With r2SCAN+rVV10 with HSE06 band edges, we obtain for a tetragonal Rb2CaH4(001)/trigonal ZrS2(0001) heterostructure a valence offset (film less substrate) of 0.925 eV and a conduction offset (film less substrate) of 3.68 eV.
Calculations on a tetragonal MgSiAs2(110)/tetragonal MgGeAs2(110) heterostructure with r2SCAN+rVV10 with dielectric-dependent hybrid r2SCAN band edges (remark: not checked against measurements) yield a valence offset (film less substrate) of -0.24 eV and a conduction offset (film less substrate) of 0.05 eV.
With r2SCAN+rVV10 with HSE06 band edges, we obtain for a rhombohedral TlErS2(0001)/cubic BaSnO3(100) heterostructure (remark: 4f levels left out) a valence offset (film less substrate) of 2.70 eV and a conduction offset (film less substrate) of 1.93 eV.
With r2SCAN+rVV10 with HSE06 band edges, we obtain for C2/c Li3TaO4(20-1) on P-421m BaTe3(100) a valence offset (film less substrate) of -3.08 eV and a conduction offset (film less substrate) of 1.69 eV.
With r2SCAN+rVV10 with HSE06 band edges, we obtain for a cubic InAs(110)/orthorhombic LaOS(201) heterostructure a valence offset (film less substrate) of 0.51 eV and a conduction offset (film less substrate) of -1.71 eV.
Calculations on an orthorhombic Zn2PN3(100)/cubic Si(110) heterostructure with r2SCAN+rVV10 with HSE06 band edges yield a valence offset (film less substrate) of -1.91 eV and a conduction offset (film less substrate) of 1.19 eV.
Calculations on a hexagonal BaTiSi3O9(0001)/TiO2(110) [P42/mnm] heterostructure with r2SCAN+rVV10 with HSE06 band edges yield a valence offset (film less substrate) of -0.150 eV and a conduction offset (film less substrate) of 1.54 eV.
With r2SCAN+rVV10, we obtain for a cubic GaSb(110)/tetragonal CuInTe2(110) heterostructure a valence offset (film less substrate) of 0.13 eV.
With r2SCAN+rVV10 with HSE06 band edges, we obtain for an orthorhombic FeP2(101)/rhombohedral LaCuO2(01-12) heterostructure a valence offset (film less substrate) of 0.33 eV and a conduction offset (film less substrate) of -1.87 eV.
With r2SCAN+rVV10 with HSE06 band edges, we obtain for R-3m RbSmSe2(10-14) on I-42d CuInTe2(110) (remark: 4f levels left out) a valence offset (film less substrate) of -1.06 eV and a conduction offset (film less substrate) of 0.62 eV.
Calculations on P21/c Ba3P14(011) on I-42m Ag2BaGeS4(100) with r2SCAN+rVV10 with HSE06 band edges yield a valence offset (film less substrate) of -0.05 eV and a conduction offset (film less substrate) of 0.75 eV.
With r2SCAN+rVV10 with dielectric-dependent hybrid r2SCAN band edges, we obtain for a tetragonal CuInS2(110)/tetragonal CuAlSe2(110) heterostructure, lattice match 2 a valence offset (film less substrate) of 0.12 eV.
With r2SCAN+rVV10 with HSE06 band edges, we obtain for F-43m BeTe(110) on I-42d ZnSnAs2(110), fit 4 (remark: this method missed its lab check) a valence offset (film less substrate) of -0.59 eV and a conduction offset (film less substrate) of 1.15 eV.
With r2SCAN+rVV10 with HSE06 band edges, we obtain for an orthorhombic CaSnO3(001)/orthorhombic YFeO3(001) heterostructure a valence offset (film less substrate) of -1.25 eV and a conduction offset (film less substrate) of -0.675 eV.
Calculations on a cubic AlSb(110)/orthorhombic GdGaO3(001) heterostructure, lattice match 2 with r2SCAN+rVV10 with HSE06 band edges (remark: 4f levels left out) yield a valence offset (film less substrate) of 3.17 eV and a conduction offset (film less substrate) of -1.10 eV.
Calculations on a cubic KF(100)/cubic Ca2Ta2O7(100) heterostructure with r2SCAN+rVV10 with HSE06 band edges yield a valence offset (film less substrate) of -2.39 eV and a conduction offset (film less substrate) of 2.30 eV.
Calculations on a cubic GaAs(110)/tetragonal AgInS2(110) heterostructure with r2SCAN+rVV10 with dielectric-dependent hybrid r2SCAN band edges (remark: not checked against measurements) yield a valence offset (film less substrate) of 0.98 eV and a conduction offset (film less substrate) of 0.57 eV.
Calculations on a tetragonal PbTiO3(100)/cubic PbTe(110) heterostructure with r2SCAN+rVV10 with HSE06 band edges yield a valence offset (film less substrate) of -1.68 eV and a conduction offset (film less substrate) of 0.796 eV.
With r2SCAN+rVV10 with HSE06 band edges, we obtain for P4/nmm SrHCl(001) on Pnma LaAsTe(001) a valence offset (film less substrate) of -2.79 eV and a conduction offset (film less substrate) of 1.80 eV.
With r2SCAN+rVV10 with HSE06 band edges, we obtain for P4/nmm CaHCl(001) on I4/m Ba2CaWO6(110) a valence offset (film less substrate) of -0.743 eV and a conduction offset (film less substrate) of -0.0661 eV.
With r2SCAN+rVV10 with HSE06 band edges, we obtain for Fm-3m CaSe(100) on P213 RuSi(100) a valence offset (film less substrate) of -1.12 eV and a conduction offset (film less substrate) of 1.03 eV.
With r2SCAN+rVV10 with HSE06 band edges, we obtain for F-43m CuBr(110) on Pm-3m BaSnO3(110) a valence offset (film less substrate) of 2.14 eV and a conduction offset (film less substrate) of 1.75 eV.
With r2SCAN+rVV10 with HSE06 band edges, we obtain for R3m GeTe(11-20) on P42/nmc HfO2(001) a valence offset (film less substrate) of 4.27 eV and a conduction offset (film less substrate) of -1.33 eV.
Calculations on F-43m GaP(110) on P-4m2 InGaP2(112) [zincblende (110)] with HSE (remark: not checked against measurements) yield a valence offset (film less substrate) of -0.21 eV and a conduction offset (film less substrate) of 0.21 eV.